Compound & Space group & System & Method & Remark & Result \\
\hline
Fe4 Ge2 Si2 Ti3 & Immm & - & r2SCAN+SOC & - & spin magnetization 0.59 T \\
Sr4BiI5 & C2/m & Bi vacancy, in the growth that favours it most & r2SCAN+rVV10 with HSE06 band edges & further charges may be stable & defect formation energy with E$_F$ halfway between the VBM and CBM 0.18 eV \\
Ni2 Pd1 Si1 & Cmcm & - & r²SCAN & - & closest Ni–Si contact distance 2.29 angstrom; closest Pd–Si contact distance 2.42 angstrom \\
double perovskite La$_2$ZnRhO$_6$ & - & (11$\bar{3}$)-oriented surface, O-terminated, with 3 O beneath & r²SCAN & - & electron work function 4.93 eV \\
Ba7 O24 Sr1 Ti8 & I4mm & (100)-oriented surface, terminated by a half layer of Ti$_8$O$_{16}$, with Ba$_7$SrO$_8$ beneath & r²SCAN & - & E$_{surf}$ 1.18 J m⁻² \\
Ba2 Nb1 O6 Zr1 & Fm$\bar{3}$m & - & r²SCAN & - & (1/ρ)(dρ/dT) at 300 K 0.48 % per K; ρ(77 K) 1.1 μΩ-cm; electrical resistivity ρ at 300 K of a 8 nm wire oriented along the most favourable of the three axes 33 μΩ-cm; current-weighted carrier mean free path ℓ (300 K) 14 nm; Drude lifetime τ$_D$ at T = 300 K 25 fs; electronic thermal conductivity κ$_e$ at 300 K estimated using the Wiedemann-Franz law 43 W/m-K \\
Cd1 La1 Rb1 Te3 & Cmcm & - & r2SCAN+rVV10 shifted to the HSE06 gap & - & refractive index n (λ → ∞) 2.52; ε$_∞$ 6.37; index of refraction n for 589 nm light 2.80; Δn(λ → ∞) 0.112; birefringence Δn at 589 nm 0.170; optical absorption edge at 1 μm⁻¹ (direct transitions only) 2.57 eV \\
Fe-langasite Sr$_3$Fe$_3$SbSi$_2$O$_{14}$ & - & - & r2SCAN+U & - & Δa/a (%) per 1% ΔV/V 0.40; percent c-axis strain at 1% volumetric strain 0.21 \\
Cu2 Mn1 & Cmme & - & r²SCAN & - & total magnetic moment per atom 0.00 μ_B/atom \\
Ga1 Mg1 Y1 Zn2 & I$\bar{4}$m2 & - & DFT-LDA & - & computed electronic band gap 0.00 eV \\
As1 B1 Ba3 O3 & P6$_3$/mmc & - & r²SCAN & - & average electron effective mass 1.10 m_0 \\
RbCaCl3 & P4/mbm & (101) surface, 8.7 Å film & DFT-LDA & - & surface ionization potential 7.22 eV \\
C2 Fe2 O7 & P2$_1$/c & - & r2SCAN+U & - & average atomic basin volume of iron from Bader analysis 9.9 Å³; average atomic basin volume of carbon from Bader analysis 3.3 Å³; average atomic basin volume of oxygen from Bader analysis 17.4 Å³ \\
In2 Pb1 S4 & Pnma & (101)-oriented surface, S-terminated, with In beneath, from the bulk band edges & HSE & - & CBM depth below vacuum 4.97 eV \\
As1 Ru1 Ta1 & F$\bar{4}$3m & free holes & r2SCAN+SOC & The undoped crystal's own electrons and holes change the coefficient by 10 μV/K or more up to 10¹⁹ per cm³ at 900 K, and the second set's often at heavier doping and lower temperature too. Those values hang on the gap, and on giving electrons and holes the same relaxation time. r2SCAN usually makes a gap too narrow. HSE06 gives these bands a gap of 1.32 eV & thermoelectric power at 600 K and a carrier density of 1e+18 cm⁻³ 690 uV/K; thermoelectric power at 600 K and a carrier density of 1e+19 cm⁻³ 495 uV/K; thermoelectric power at 600 K and a carrier density of 1e+20 cm⁻³ 302 uV/K; thermoelectric power at 600 K and a carrier density of 1e+21 cm⁻³ 136 uV/K \\
Bi2 Cr1 Y6 & P$\bar{6}$2m & - & r2SCAN+rVV10 & - & total magnetic moment per atom 0.09 μ_B/atom \\